Computed values

Calculations on In5P4Sb (I-4) with GFN1-xTB (tight binding) yield a volume of the unit cell (20 atoms) of 555.4 Å³ and a volume per atom of 27.77 Å³. With r2SCAN meta-GGA, we obtain for LaCo2Ni3 (Cmmm) a unit cell volume (12 atoms) of 173.3 Å³. With r2SCAN meta-GGA, we obtain for Al₂TiO₅ (aluminum titanium oxide) (P2/m) a unit cell volume of 328.6 Å³ and a number of formula units Z of 4. With DFT (PBEsol), we obtain for V6MnCo (Amm2) a unit cell volume (48 atoms) of 576.5 Å³ and a volume per atom of 12.01 Å³. Calculations on FeSeO₄ (Cmcm) with HSE06 hybrid DFT (remark: not the ground state; doubtful: it relaxed to a cell whose proportions differ from the given one's by over 8%) yield a unit cell volume of 274.5 Å³ and a number of atoms in the cell of 24. With r2SCAN meta-GGA, we obtain for ZnTe (P42/mnm) a unit cell volume of 240.7 Å³, a number of atoms in the cell of 8 and a volume per atom of 30.09 Å³. With PET-OMAD-S (machine-learned potential), we obtain for Zn4SSe3 (P-43m) a conventional cell volume of 172.3 Å³ and a number of atoms in the cell of 8. With PET-MAD-S 1.6+D3(BJ) (machine-learned potential), we obtain for gamma-N a conventional cell volume (4 atoms) of 86.37 Å³. With WC, we obtain for intermetallic Ag₂Au₃Sn (C2) a cell volume V (12 atoms) of 214.2 Å³. Calculations on NaCuS (sodium copper sulfide) (P6̄m2) with SG4 yield a unit cell volume of 53.41 Å³ and a number of atoms in the cell of 3. With PET-MAD-S 1.6 (machine-learned potential), we obtain for Ir₆Zn₅Ge (iridium zinc germanide) (Cmmm) a volume of the conventional unit cell of 325.1 Å³, a number of atoms in the cell of 24 and a volume per atom of 13.55 Å³. Calculations on Hf₂ZrGeO₈ (P4̄2m) with LAK yield a unit cell volume of 130.8 Å³, a number of formula units Z of 1 and a volume per atom of 10.90 Å³. Calculations on TaReO₆ (tantalum rhenium oxide) (P2₁/m) with r2SCAN+rVV10 yield a unit cell volume (Z = 2) of 203.2 Å³. Calculations on Na₂Ta₄O₁₁ (sodium tantalum oxide) (R3̄c) with HSE06+D3 yield a volume of the conventional unit cell (hexagonal axes) of 1195 Å³ and a number of atoms in the cell of 102. With HSE06 hybrid DFT, we obtain for HfZr₇C₄O (R3m) a cell volume (hexagonal axes, Z = 3) of 604.2 Å³. Calculations on Si₄C₃Ge (Amm2) with SCAN yield a unit cell volume (16 atoms) of 201.1 Å³.